Crystal	Space group	Functional	Result
intermetallic TiZnAl₆	#123	r2SCAN	distance to the convex hull 59 meV/atom; atomization energy per atom 3.62 eV/atom; DOS at the Fermi level 0.40 per eV per atom; γ_bare 7.60 mJ/(mol K²); ρ_calc 3.61 g/cm³
intermetallic Ca₆AuZn₅	#65	r2SCAN	distance to the convex hull 45 meV/atom; atomization energy per atom 2.26 eV/atom; DOS at the Fermi level 0.60 per eV per atom; γ_bare 16.9 mJ/(mol K²); ρ_calc 4.37 g/cm³; DFT+SOC formation energy -0.326 eV/atom